HSE06 hybrid DFT run on C (#227), Be-C pair (Be_{C}–C_{i}) (remark: Be_C–C_i(0) has rearranged away from the named sites) finished: metastable charge-state transition level (0/+) referenced to the VBM = 2.81 eV, metastable charge-state transition level (0/+) under the CBM = 2.50 eV, metastable charge-state transition level (-/0) referenced to the VBM = 4.36 eV, metastable charge-state transition level (-/0) under the CBM = 0.94 eV